Calculated properties

- orthorhombic Nb2Ra2O7 (Cmc2_1): DFT-r2SCAN calculated Eg^dir (with SOC) 3.97 eV